| Formula | Space group | Case | Functional | Remark | Result |
|---|---|---|---|---|---|
| sinoite (Si2N2O) | - | carbon-on-nitrogen substitution next to a missing oxygen atom (CN–VO) | HSE | - | complex binding energy for (C_{N}-v_{O})[+2] from C_{N}[0] + v_{O}[+2] (energy cost of separating the pair) 0.05 eV; complex binding energy for (C_{N}-v_{O})[+1] from C_{N}[0] + v_{O}[+1] (energy cost of separating the pair) 1.15 eV; complex binding energy for (C_{N}-v_{O})[0] from C_{N}[0] + v_{O}[0] (energy cost of separating the pair) 0.24 eV; complex binding energy for (C_{N}-v_{O})[-1] from C_{N}[-1] + v_{O}[0] (energy cost of separating the pair) 0.24 eV; complex binding energy for (C_{N}-v_{O})[-2] from C_{N}[-1] + v_{O}[-1] (energy cost of separating the pair) -0.43 eV |
| Sr2Pt3Al5 | Ibam | - | r²SCAN | - | bare intraband plasma frequency ħω_p 3.09 eV; lowest principal unscreened plasma frequency 2.55 eV; ħω of the lowest plasmon 14.51 eV; plasmonic figure of merit −ε′/ε″ at 633 nm 0.50; solar absorptance of an opaque sample 39 %; T_vis of a 10 nm film 36 % |
| Cs3Tl(SeO3)2 | P-3m1 | - | r²SCAN | - | heat of formation -1.4 eV atom⁻¹ |
| TaTiMoPd | P4mm | +1.5% shear strain between [100] and [001] | r²SCAN | - | N(E) within ~0.2 eV of EF 0.726 states/eV per atom; ⟨vF⟩ 3.623 10⁵ m/s; strain-induced change in total energy 0.609 meV per atom; shearing stress (τ) 0.811 GPa |
| V5Se8 | C2/m | - | r2SCAN+rVV10 | - | cell volume per atom 20 A^3/atom |
| Li2AcNpF8 | I-4 | - | r²SCAN | - | magnitude of the Np spin magnetic moment with spin-orbit coupling 3.37 μ_B |
| Ba8Al | I4/mmm | - | r²SCAN | - | K0 9 GPa |
| NbAs | I4_1md | single zinc impurity atom | r²SCAN | it replaces As; with a chemical potential of -1.25 eV for the replaced atom | solution energy relative to the elemental solute 1.91 eV |
| Y2Ni2Au | Cmmm | - | r²SCAN | - | average atomic basin volume of yttrium from Bader analysis 15.2 Å3; average atomic basin volume of nickel from Bader analysis 17.7 Å3; average atomic basin volume of gold from Bader analysis 29.3 Å3 |
| K3SrScTi3O10 | Pm | - | HSE06, on the structure from r2SCAN, of the electrons alone, at long wavelengths | - | HSE06 birefringence 0.057; index of refraction calculated with HSE06 1.792 |
| melt-quenched amorphous TiO2 | - | gold-on-titanium substitution (AuTi), arithmetic mean over sites | HSE | this method failed its lab check; a learned potential made the glass | E(0/-1) - E_VBM 1.13 eV; E_CBM - E(0/-1) 3.11 eV; E(-1/-2) - E_VBM 2.88 eV; E_CBM - E(-1/-2) 1.36 eV; E(-2/-3) - E_VBM 2.43 eV; E_CBM - E(-2/-3) 1.81 eV |
| CuMn2(AsO4)2 | P-1 | - | r2SCAN+U | - | shear modulus 29.3 GPa; Young's modulus E 77.2 GPa; Poisson coefficient 0.32; mass per unit volume 4.53 g/cc; bulk modulus 59.0 GPa; universal anisotropy 2.2 |
| Rb8CmO6 | P-1 | - | r2SCAN+rVV10 | - | hole effective mass mh* at 18° from the b* axis 8.2 m0; hole effective mass at 21 degrees from the crystallographic a direction 16 m0; mh* (17° from c) 41 m0 |
| Ca4Cd5O8(OH)F | P-3m1 | - | HSE06+D3 | - | theoretical band gap 2.6 eV |
| Ni0.917Cu0.083Nb2O6 | Pbcn | random-alloy phase | r2SCAN+U | - | heat of formation -2.6 eV atom⁻¹ |
| Ba2PtIn3 | Cm | - | r²SCAN | - | ε2^inter(0.5 eV) 51; ε2^inter(0.75 eV) 53; ε2^inter(1 eV) 36; ε2^inter(1.25 eV) 29; ε2^inter(1.5 eV) 21; ε2^inter(2 eV) 16 |
| Ir2Zn5 | C2/c | - | r²SCAN | - | Ir 5d projected DOS at the Fermi level (states/eV per Ir atom) 0.25; Zn 3d projected DOS at the Fermi level (states/eV per Zn atom) 0.007 |
| CuMg2AlSe4 | I-42m | (101) surface, ending in half a plane of Cu over Se | r²SCAN | - | theoretical surface gap 1.94 eV |
| HgNi2F6 | P-31m | - | HSE | - | size of the largest magnetic moment inside any nickel atomic sphere 1.76 μ_B |
| Cu4As | I4/m | +2.4% strain along [110], no Poisson relaxation | GGA-PBEsol | - | lowest optical-branch frequency at the BZ center (negative for an imaginary mode) 108.4 cm-1 |
| CaCu4P2 | Cmmm | start: r²SCAN | G₀W₀@r2SCAN | - | G0W0 electron lifetime at 2 eV 9.7 fs; electron inelastic mean free path λ at 2 eV in the G0W0 approximation 6.6 nm; τh at 2 eV (G₀W₀) 9.8 fs; hole IMFP at 2 eV (G0W0) 2.3 nm; electron inelastic mean free path λ at 5 eV in the G0W0 approximation 1.8 nm |
| Mg6VO8 | Fm-3m | - | r2SCAN+U and HSE06 | - | highest LO frequency of the IR-active modes 737 cm-1 |
| BiSc(BO3)2 | R-3 | oxygen self-interstitial (O_{i}) | HSE | - | E(+1/0) - E_VBM 0.42 eV; E_CBM - E(+1/0) 4.71 eV; E(0/-2) - E_VBM 1.48 eV; E_CBM - E(0/-2) 3.65 eV |
| In3SbTe2 | P3m1 | - | r2SCAN+rVV10 | - | net magnetic moment μ 0.0 μB/atom |